First-principles data

chalcopyrite zinc tin phosphide was studied in r2SCAN meta-GGA, where its energy of the α-NaFeO2-type polymorph relative to this structure equals 329 meV per atom.